{"formula": "MnCr4Si3", "sg": "I4/mcm", "xc": "DFT (PBE)", "conventional cell volume [Å³]": 390.1, "number of formula units Z": 4}
{"formula": "NH4InBr4", "sg": "I41/a", "xc": "r2SCAN+rVV10", "conventional cell volume [Å³]": 849.6, "number of atoms in the cell": 40}
{"formula": "zinc-blende CuBr", "xc": "MS2", "conventional cell volume (8 atoms) [Å³]": 179.6}
{"formula": "CrRbI3", "sg": "P-1", "xc": "r2SCAN+U+rVV10", "conventional cell volume [Å³]": 401.6, "number of formula units Z": 2}
{"formula": "Ba2Sb2HF", "sg": "Pm", "xc": "r2SCAN+rVV10", "conventional cell volume [Å³]": 175.0, "number of atoms in the cell": 6}
{"formula": "MgHgSe2", "sg": "P63mc", "xc": "PET-OMAD-S (machine-learned potential)", "conventional cell volume [Å³]": 219.7, "number of formula units Z": 2}
{"formula": "SnZnCu2Se3S", "sg": "Cm", "xc": "HSE06 hybrid DFT", "conventional cell volume [Å³]": 361.6, "number of formula units Z": 2}
{"formula": "F", "sg": "I4/m", "xc": "PET-OMat-S+D3(BJ) (machine-learned potential)", "conventional cell volume [Å³]": 271.7, "number of atoms in the cell": 16}
{"formula": "Mg2CaAs2", "sg": "P-3m1", "xc": "optPBE-vdW", "conventional cell volume (5 atoms) [Å³]": 118.8}
{"formula": "MgHg2ZnS4", "sg": "Pmn21", "xc": "r2SCAN meta-GGA", "conventional cell volume [Å³]": 374.4, "number of atoms in the cell": 16, "volume per atom [Å³]": 23.40}
{"formula": "Sn2OF2", "sg": "C2/m", "xc": "HSE06+D3", "conventional cell volume (Z = 4) [Å³]": 361.8}
{"formula": "V4Cr5", "sg": "I4/mmm", "xc": "r2SCAN+rVV10", "conventional cell volume (18 atoms) [Å³]": 215.7}
{"formula": "ZnCuAs", "sg": "Cmcm", "xc": "rVV10", "conventional cell volume [Å³]": 205.7, "number of atoms in the cell": 12}
{"formula": "HfSi2N4", "sg": "R3m", "xc": "PET-MAD-S 1.6 (machine-learned potential)", "conventional cell volume (hexagonal axes, 42 atoms) [Å³]": 422.0}
{"formula": "HfSb2", "sg": "P4/nmm", "xc": "OFR2", "conventional cell volume (Z = 2) [Å³]": 142.0, "volume per atom [Å³]": 23.67}
{"formula": "LiFrCO3", "sg": "P21/c", "xc": "r2SCAN meta-GGA", "conventional cell volume [Å³]": 387.1, "number of atoms in the cell": 24, "volume per atom [Å³]": 16.13}
{"formula": "AlGaInAs3", "sg": "P3m1", "xc": "BLYP", "conventional cell volume (Z = 1) [Å³]": 163.8}
{"formula": "chalcopyrite GaCuSe2", "xc": "DFT-LDA", "conventional cell volume [Å³]": 335.5, "number of atoms in the cell": 16}
{"formula": "Al2Hg2Sr", "sg": "Fmmm", "xc": "PET-OMAD-S (machine-learned potential)", "conventional cell volume [Å³]": 457.3, "number of formula units Z": 4, "volume per atom [Å³]": 22.86}
{"formula": "RbAg3Se2", "sg": "C2/m", "xc": "r2SCAN meta-GGA", "conventional cell volume (Z = 4) [Å³]": 603.4, "volume per atom [Å³]": 25.14}
{"formula": "ZnMnF6", "sg": "R-3", "xc": "r2SCAN meta-GGA", "conventional cell volume (hexagonal axes, 24 atoms) [Å³]": 280.3, "volume per atom [Å³]": 11.68}
{"formula": "AlB2-type TiB2", "sg": "P6/mmm", "xc": "DFT (PBEsol)", "conventional cell volume (Z = 1) [Å³]": 25.11}
{"formula": "HfZrMoS6", "sg": "P312", "xc": "rev-vdW-DF2", "conventional cell volume (Z = 1) [Å³]": 181.3}
{"formula": "Sn2P2S6", "sg": "R-3", "xc": "r2SCAN+rVV10", "conventional cell volume (hexagonal axes, Z = 3) [Å³]": 721.8}